{"formula": "GeF4", "sg": "I-43m", "case": "at 6 GPa", "xc": "HSE06+D3", "remark": "without LO-TO splitting", "top optical phonon [cm⁻¹]": 771}
{"formula": "tetragonal magnesium ruthenium phosphide MgRu2P2", "sg": "I4/mmm", "xc": "r²SCAN", "states at the Fermi level per eV per atom of its element (Ru 4d)": 0.46, "states at the Fermi level per eV per atom of its element (P 3p)": 0.16}
{"formula": "rhombohedral Li3Cr3SiO8", "sg": "R-3m", "xc": "r²SCAN+U shifted to the HSE06 gap", "onset of direct absorption at 1 per μm [eV]": 5.21, "computed onset above band gap [eV]": 0.23, "onset of direct absorption at 10 per μm [eV]": 5.41, "direct absorption at 589 nm [per μm]": 0.00, "efficiency of an ideal solar cell 0.5 μm thick by direct absorption [%]": 0.0}
{"formula": "monoclinic silver sulfide Ag7S5", "sg": "C2/m", "xc": "r²SCAN", "interband ε2 (0.5 eV)": 19, "interband ε2 (0.75 eV)": 21, "interband ε2 (1 eV)": 22, "interband ε2 (1.25 eV)": 22, "interband ε2 (1.5 eV)": 7.5, "interband ε2 (2 eV)": 2.6}
{"formula": "tetragonal scandium rhodium beryllium boride Sc2Rh5BeB2", "sg": "P4/mbm", "xc": "r²SCAN", "states at the Fermi level per eV per atom of its element (Sc 3d)": 0.45, "states at the Fermi level per eV per atom of its element (Rh 4d)": 0.38, "states at the Fermi level per eV per atom of its element (B 2p)": 0.19}
{"formula": "La3Pd2Ag9", "sg": "Immm", "xc": "r²SCAN", "plasma frequency [eV]": 3.40, "rms Fermi velocity [×10⁵ m/s]": 4.82, "resistivity times mean free path [×10⁻¹⁶ Ω m²]": 22.0, "lowest plasma frequency [eV]": 2.42, "highest plasma frequency [eV]": 4.21, "resistivity times mean free path along best axis [×10⁻¹⁶ Ω m²]": 15.0}
{"formula": "orthorhombic La3Ni2Sn7 intermetallic", "sg": "Cmmm", "xc": "r²SCAN", "nearest neighbours (Ni–Sn) [Å]": 2.51, "nearest neighbours (La–Sn) [Å]": 3.28}
{"formula": "rhombohedral sodium lanthanum tin sulfide Na3La3SnS8", "sg": "R-3m", "xc": "r²SCAN+rVV10 shifted to the HSE06 gap", "computed onset above band gap [eV]": 0.12, "onset of direct absorption at 10 per μm [eV]": 3.98, "direct absorption at 589 nm [per μm]": 1.8, "efficiency of an ideal solar cell 0.5 μm thick by direct absorption [%]": 21.4}
{"formula": "tetragonal Ba5Zn4Ga intermetallic", "sg": "P4/mmm", "xc": "r²SCAN", "daylight through a 10 nm film [%]": 34, "width of hyperbolic range [eV]": 0.00, "mean interband ε2 from 800 to 2500 nm": 27}
{"formula": "tetragonal cesium iodide CsI2", "sg": "I4/mmm", "xc": "r²SCAN+rVV10", "energy above hull [meV/atom]": 38, "cohesive energy [eV/atom]": 2.43, "density [g/cm³]": 4.13, "formation energy with spin-orbit coupling [eV/atom]": -1.189}
{"formula": "orthorhombic holmium gallium selenide Ho2GaSe", "sg": "Cmcm", "xc": "r²SCAN", "energy of formation [eV per atom]": -1.43}
{"formula": "orthorhombic copper platinum silicide Cu2PtSi", "sg": "Immm", "xc": "r²SCAN", "electrons per atom (filled shells, Cu 3d)": 9.7, "band centre from the Fermi level (filled shells, Cu 3d) [eV]": -3.07, "electrons per atom (filled shells, Pt 5d)": 9.1, "band centre from the Fermi level (filled shells, Pt 5d) [eV]": -4.13, "electrons per atom (filled shells, Si 3p)": 3.0, "band centre from the Fermi level (filled shells, Si 3p) [eV]": -5.05}